Computed values

[DFT (r2SCAN)] hexagonal Zr3Pt2AuAl3 (space group P-62m): volume-normalized absorption cross section of a small nanosphere in water (400–700 nm) = 14 μm²/μm³, volume-normalized absorption cross section of a small nanosphere in water (700–1350 nm) = 3.9 μm²/μm³
[r2SCAN+rVV10] ZnSe (110)/Sr3As4 (010) interface: ideal work of separation = 0.66 J/m2, shortest interfacial contact distance = 2.44 Å, interface dipole = 1.27 eV
[DFT (r2SCAN)] Zn5Se4S (space group I-4m2), (001) surface: specific surface energy = 0.61 J/m2
[hybrid DFT (HSE06)] cinnabar HgTe, +2.4% shear strain between [11-20] and [0001]: softest optical mode frequency at q = 0 (negative if unstable) = 16.28 cm⁻¹